Computed values

Cu2Ba2CS [P-6m2, no. 187] by PET-MAD-S 1.6 (machine-learned potential) → unit cell volume 124.1 Å³, number of atoms in the cell 6